Ba3Pt8Sn (R3m)
functional: DFT-r2SCAN
ρλ along the worst axis: 29.9 ×10⁻¹⁶ Ω m²